compound; symmetry; method; shear modulus G [GPa]; Young's modulus [GPa]
Ba-Pd-Al compound BaPd2Al; No. 59; r²SCAN+rVV10; 21; 55